Calculated properties

magnesium titanate perovskite in Pnma by GGA-PBEsol => unit cell volume 195.9 Å³, number of formula units Z 4
antifluorite dirhodium phosphide by r²SCAN => unit cell volume (Z = 4) 167.0 Å³, volume per atom 13.92 Å³
Ac₂Th₂O₆Te in P4/nmm by r²SCAN => unit cell volume (Z = 2) 415.6 Å³, volume per atom 18.89 Å³
Y₂PtSe in R3̄m by optB86b-vdW => unit cell volume (hexagonal axes, 12 atoms) 289.9 Å³